Computed values

With revTPSS, we obtain for D022 TaPd3 (space group I4/mmm) a magnetic moment of 0.00 μB/formula unit. With r2SCAN, we obtain for Mn6Fe7 (space group C2/m) a total magnetic moment of 21.71 μB/formula unit. With LAK, we obtain for PrMn3C2 (space group #191) (remark: doubtful; another spin order may be lower) a net moment of 5.52 μB/formula unit. Calculations on Tb2Pt2Sn (space group #127) with PBE (remark: 4f moments left out) yield a net moment of 0.00 μB/formula unit. With r2SCAN, we obtain for LaCoGeSi2 (space group #107) a total magnetic moment of 0.00 μB per formula unit. With PBE, we obtain for Ho3Cu3Bi4 (space group #220) (remark: 4f moments left out) a total spin moment of 0.00 μB/formula unit. With r2SCAN, we obtain for Os2Al2Si (space group I4mm) a total magnetic moment per formula unit of 0.00 μB. Calculations on PrTaO4 (space group #15) with PBE (remark: 4f moments left out) yield a total spin moment per formula unit of 0.00 μB. Calculations on K3Pd4F13 (space group #139) with r2SCAN yield a net magnetic moment per formula unit of 0.00 μB. With B3LYP, we obtain for LuNi2B2C (space group #139) a net moment of 0.00 μB per formula unit. With r2SCAN+U, we obtain for CuSiF6 (space group #2) (remark: the magnetic order is undecided) a net moment per formula unit of 1.00 μB. With r2SCAN+rVV10, we obtain for Sc6Se2S (space group P21/c) a magnetic moment of 0.00 μB/formula unit. Calculations on HoTe3 (space group #63) with r2SCAN+D3 (remark: 4f moments left out) yield a total spin moment of 0.00 μB per formula unit. Calculations on Ni8PtGa18S36 (space group C2/m) with r2SCAN+rVV10 yield a net moment of 0.00 μB/formula unit. With PBE, we obtain for MnCoBi3Sb (space group #6) (remark: another spin order may be lower) a net magnetic moment of 2.71 μB/formula unit. Calculations on RhO2 (space group P42/mnm) with PBEsol yield a total spin moment of 0.00 μB/formula unit. With r2SCAN+rVV10, we obtain for K4Sc3PaTe8 (space group #166) a total spin moment per formula unit of 0.09 μB. Calculations on TaMnGaC (space group #164) with r2SCAN yield a magnetic moment per formula unit of 2.41 μB. Calculations on KTaN2 (space group P4/nmm) with r2SCAN+rVV10 yield a total magnetic moment of 0.00 μB/formula unit. With PBE, we obtain for Mn2FeGaC (space group #123) a total spin moment of 3.49 μB per formula unit. With r2SCAN, we obtain for alpha-MnSO4 (remark: other calculations of this phase find no net moment) a magnetic moment of 5.00 μB/formula unit. Calculations on Cs2BaCaH6 (space group #225) with r2SCAN yield a magnetic moment of 0.00 μB per formula unit. With r2SCAN, we obtain for Y4FeAl (space group #12) a magnetic moment of 0.00 μB/formula unit. With r2SCAN, we obtain for MoMn2GeN (space group #123) a net moment of 0.00 μB/formula unit. With r2SCAN+rVV10, we obtain for KTaTe2 (space group #194) a magnetic moment of 0.00 μB per formula unit. With r2SCAN, we obtain for CoNi3 (space group #166) a total magnetic moment of 4.10 μB per formula unit. With PBEsol, we obtain for AuTlMn3O8 (space group #8) (remark: another spin order may be lower) a net magnetic moment per formula unit of 8.38 μB. Calculations on YbCoIn5 (space group #123) with r2SCAN yield a total magnetic moment per formula unit of 0.00 μB. Calculations on PmSe (space group Fm-3m) with r2SCAN+rVV10 (remark: 4f moments left out) yield a total spin moment of 0.00 μB/formula unit. Calculations on Fe8Al2Ge (space group C2/m) with r2SCAN yield a magnetic moment of 20.10 μB per formula unit. Calculations on Cs2Ba4Zn5Sn29 (space group R3) with r2SCAN+rVV10 yield a magnetic moment of 0.00 μB/formula unit. With r2SCAN, we obtain for Ta4VB6 (space group #65) a net magnetic moment per formula unit of 0.10 μB.